DFT results

With PBEsol, we obtain for PbCdCa [No. 189] a cell volume of 241.1 Å³ and a number of formula units Z of 3.
Calculations on CuSrGe₃ [No. 107] with PBEsol yield a cell volume (Z = 2) of 195.0 Å³.
Calculations on In₃Sr [No. 194] with r2SCAN yield a cell volume (8 atoms) of 231.4 Å³.
Calculations on N₈O₁₆Sb₇AsF₄₈ [No. 71] with optB86b-vdW yield a cell volume of 2178 Å³ and a number of atoms in the cell of 160.
Calculations on Hf₃Si₄C₇ [No. 160] with HSE06 yield a cell volume (hexagonal axes, Z = 3) of 531.3 Å³ and a volume per atom of 12.65 Å³.
Calculations on USb₂O₆ [No. 12] with r2SCAN+rVV10 yield a cell volume of 264.1 Å³ and a number of formula units Z of 2.
With PET-OMat-S (machine-learned potential), we obtain for NiCr₄Ta₅ [No. 123] a cell volume (Z = 1) of 148.1 Å³.
With rev-vdW-DF2, we obtain for Sn₂Ge₂SeTe₃ [No. 6] a cell volume of 232.9 Å³, a number of formula units Z of 1 and a volume per atom of 29.11 Å³.